DFT results

MgAl3As3Te in P3m1
functional: r²SCAN+rVV10
unit cell volume: 189.0 Å³
number of atoms in the cell: 8

Sn5SSe4 in I4/mmm
functional: LC-ωPBE
unit cell volume: 544.1 Å³
number of atoms in the cell: 20
volume per atom: 27.20 Å³

Pb2CuIn in P4/mmm
functional: DFT (LDA)
unit cell volume: 92.20 Å³
number of atoms in the cell: 4

Ni2PtCuAl2 in P-4m2
functional: MACE-MPA-0 (machine-learned potential)
unit cell volume: 93.58 Å³
number of formula units Z: 1
volume per atom: 15.60 Å³

TaGeSi in P4/mmm
functional: DFT (PBEsol)
unit cell volume: 90.75 Å³
number of atoms in the cell: 6

HfVB2 in Amm2
functional: DFT (r2SCAN)
unit cell volume: 87.80 Å³
number of formula units Z: 2
volume per atom: 10.98 Å³

LaScO3 in C2/m
functional: DFT (PBEsol)
unit cell volume (20 atoms): 319.2 Å³

BaSnS3 in R-3c
functional: MS1
unit cell volume (hexagonal axes, Z = 6): 768.6 Å³

Sn2ZrS6 in C2/m
functional: rev-vdW-DF2
unit cell volume (18 atoms): 410.0 Å³

SnSi2O6 in C222
functional: r²SCAN+rVV10
unit cell volume: 287.7 Å³
number of atoms in the cell: 18

MnCoB in Cmcm
functional: DFT (r2SCAN)
unit cell volume (12 atoms): 113.8 Å³

CoCu4 in C2/m
functional: PET-OMat-S (machine-learned potential)
unit cell volume: 116.0 Å³
number of formula units Z: 2
volume per atom: 11.60 Å³